Simulation summary

- Ru2Ni3Ag [P4/mmm, no. 123]: HSE12s unit cell volume (6 atoms) 74.74 Å³
- SrSnN [P4/nmm, no. 129]: TM unit cell volume (Z = 2) 124.4 Å³